Compound & Symmetry & Functional & Mean atoms-in-molecules (AIM) charge on N [e] & Mean atoms-in-molecules (AIM) charge on H [e] & Mean atoms-in-molecules (AIM) charge on Cu [e] & Mean atoms-in-molecules (AIM) charge on Pt [e] & Mean atoms-in-molecules (AIM) charge on C [e] & Mean atoms-in-molecules (AIM) charge on O [e] \\
\hline
C$_{16}$H$_{34}$Cu$_2$N$_8$O$_2$PtS$_4$ & P$\bar{1}$, triclinic & r²SCAN+rVV10 & -1.20 & 0.08 & 1.13 & 0.26 & 0.36 & -1.17 \\